Simulation summary

Calculations on Ba2Mg3H10 (space group C2/m) (at 300 K) with r2SCAN yield a κ_ph ∥ a of 4.1 W m-1 K-1, a lattice thermal conductivity along the b axis of 5.4 W m-1 K-1 and a κ_L along c of 3.0 W m-1 K-1.
With r2SCAN+U, we obtain for Cr2TiO4 (space group No. 141) (calculated at 300 K) a lattice thermal conductivity κ_L of 8.3 W m-1 K-1, a κ_lat without phonon-isotope scattering of 8.3 W m-1 K-1, a lattice thermal conductivity at a grain size of 100 nm of 6.4 W m-1 K-1, a thermal diffusivity due to phonons of 3.2 mm²/s, a ρc_v of 2.57 MJ/(m³ K) and a heat-capacity-weighted anharmonic linewidth-to-frequency ratio in percent of 1.7.
Calculations on NaSnP (space group No. 186) (calculated at 600 K) with r2SCAN+rVV10 yield a lattice thermal conductivity κ_L of 1.8 W m-1 K-1, a κ_lat without phonon-isotope scattering of 1.8 W m-1 K-1, a lattice thermal conductivity at a grain size of 100 nm of 1.5 W m-1 K-1, a thermal diffusivity due to phonons of 1.1 mm²/s, a ρc_v of 1.62 MJ/(m³ K) and a heat-capacity-weighted anharmonic linewidth-to-frequency ratio in percent of 7.2.
With r2SCAN, we obtain for Hf3GeO8 (space group No. 215) (calculated at 300 K) a lattice thermal conductivity κ_L of 6.8 W m-1 K-1, a κ_lat without phonon-isotope scattering of 6.8 W m-1 K-1, a lattice thermal conductivity at a grain size of 100 nm of 4.5 W m-1 K-1, a thermal diffusivity due to phonons of 2.4 mm²/s, a ρc_v of 2.86 MJ/(m³ K) and a heat-capacity-weighted anharmonic linewidth-to-frequency ratio in percent of 2.2.
Calculations on NiTiF6 (space group No. 148) (calculated at 600 K) with r2SCAN+U yield a κ_ph ∥ a of 2.8 W m-1 K-1, a lattice thermal conductivity along the b axis of 2.8 W m-1 K-1 and a κ_L along c of 3.9 W m-1 K-1.
Calculations on CaVSi2O6 (space group No. 15) (calculated at 600 K) with r2SCAN+U yield a κ_ph ∥ a of 3.7 W m-1 K-1, a lattice thermal conductivity along the b axis of 3.3 W m-1 K-1 and a κ_L along c of 5.8 W m-1 K-1.
Calculations on Sr3Pt2O6 (space group C2/c) (at 600 K) with r2SCAN yield a κ_ph ∥ a of 2.9 W m-1 K-1, a lattice thermal conductivity along the b axis of 1.7 W m-1 K-1 and a κ_L along c of 2.8 W m-1 K-1.
Calculations on sodium wolframate (space group No. 227) (calculated at 600 K) with r2SCAN yield a lattice thermal conductivity κ_L of 1.4 W m-1 K-1, a κ_lat without phonon-isotope scattering of 1.4 W m-1 K-1, a lattice thermal conductivity at a grain size of 100 nm of 1.2 W m-1 K-1, a thermal diffusivity due to phonons of 0.48 mm²/s, a ρc_v of 2.85 MJ/(m³ K) and a heat-capacity-weighted anharmonic linewidth-to-frequency ratio in percent of 6.8.
Calculations on fibrous red elemental phosphorus (calculated at 600 K) with r2SCAN+rVV10 yield a lattice thermal conductivity κ_L of 3.0 W m-1 K-1, a κ_lat without phonon-isotope scattering of 3.0 W m-1 K-1, a lattice thermal conductivity at a grain size of 100 nm of 2.4 W m-1 K-1, a thermal diffusivity due to phonons of 1.7 mm²/s, a ρc_v of 1.78 MJ/(m³ K) and a heat-capacity-weighted anharmonic linewidth-to-frequency ratio in percent of 2.4.
With r2SCAN, we obtain for Ruddlesden–Popper LiLaTiO4 (calculated at 300 K) a lattice thermal conductivity κ_L of 6.3 W m-1 K-1, a κ_lat without phonon-isotope scattering of 6.4 W m-1 K-1, a lattice thermal conductivity at a grain size of 100 nm of 4.8 W m-1 K-1, a thermal diffusivity due to phonons of 2.4 mm²/s, a ρc_v of 2.62 MJ/(m³ K) and a heat-capacity-weighted anharmonic linewidth-to-frequency ratio in percent of 2.6.